Ga2Sc3N5 (gallium scandium nitride) (space group R3m) by MACE-MPA-0 (machine-learned potential) → lowest ω_opt(Γ) (< 0 if imaginary) 45.10 1/cm